First-principles data

We ran r2SCAN on CuGaAl [#129] and found that its electron occupation of the 3d subshell per copper atom is 9.7, its centroid of the occupied Cu 3d PDOS (E$_F$ = 0) is -4.20 eV, its electron occupation of the 4s subshell per gallium atom is 1.2, its centroid of the occupied Ga 4s PDOS (E$_F$ = 0) is -6.49 eV, its electron occupation of the 4p subshell per gallium atom is 2.2 and its centroid of the occupied Ga 4p PDOS (E$_F$ = 0) is -3.67 eV.

We ran HSE06 on Ag$_4$BrCl$_6$ [#8] and found that its magnitude of the largest Ag magnetic moment within atomic spheres is 0.38 μ_B, its magnitude of the largest Br magnetic moment within atomic spheres is 0.28 μ_B and its magnitude of the largest Cl magnetic moment within atomic spheres is 0.24 μ_B.

When CaAu$_4$Sn$_5$ [#71] is calculated with r2SCAN, the 3d-projected local density of states at the Fermi level per eV per calcium atom is 0.32, the 5d-projected local density of states at the Fermi level per eV per gold atom is 0.080, the 5s-projected local density of states at the Fermi level per eV per tin atom is 0.066 and the 5p-projected local density of states at the Fermi level per eV per tin atom is 0.49.

When Ru$_2$Ir$_3$Zn [#123] is calculated with r2SCAN, the density of states at the Fermi level with spin-orbit coupling is 0.64 per eV per atom and the spin-orbit-corrected cohesive energy E$_{coh}$ is 5.57 eV per atom.

We ran r2SCAN on Fe2Ir [Cmcm] and found that its total magnetic moment per atom is 2.34 μB/atom.

We ran r2SCAN on Cl as an interstitial at the interface of SiO2 on Si(110), graded model (1.59×10¹⁴ per cm²) (remark: a lone dopant may differ; an idealized interface; this method failed its lab check) and found that its interface segregation energy E$_{seg}$ with respect to bulk Si is -2.90 eV and its upward shift of the SiO$_2$ band edges relative to silicon caused by the dopant is 0.24 eV.

We ran r²SCAN, calibrated on Fe$_2$Ga [#139] (element: Fe) and found that its Fe-57 chemical isomer shift is 0.24 mm/s.

When Ba$_6$Ti$_4$O$_{13}$(O$_2$) [#129] is calculated with HSE06, the theoretical energy band gap is 3.26 eV.

When SrCu$_2$OSe [#63] is calculated with r2SCAN, the closest Cu–O contact distance is 2.02 angstrom, the closest Cu–Se contact distance is 2.48 angstrom and the closest Sr–O contact distance is 2.64 angstrom.

When LaZn$_3$Ga$_4$ [#123] is calculated with r2SCAN, the electron occupation of the 4s subshell per gallium atom is 1.3, the centroid of the occupied Ga 4s PDOS (E$_F$ = 0) is -6.26 eV, the electron occupation of the 4p subshell per gallium atom is 2.4 and the centroid of the occupied Ga 4p PDOS (E$_F$ = 0) is -3.35 eV.

When Ca$_2$PdZn$_2$ [#15] is calculated with r2SCAN, the electron occupation of the 4d subshell per palladium atom is 9.6, the centroid of the occupied Pd 4d PDOS (E$_F$ = 0) is -3.02 eV, the electron occupation of the 3d subshell per zinc atom is 10 and the centroid of the occupied Zn 3d PDOS (E$_F$ = 0) is -7.42 eV.

We ran r²SCAN+rVV10 on WC-type ZrTe(10$\bar{1}$1) on monoclinic NbSe$_3$(10$\bar{1}$) and found that its work per unit area to separate the interface into two free surfaces is 1.41 J m-2, its shortest interfacial contact distance is 2.60 angstrom and its contact potential across the interface is -1.56 eV.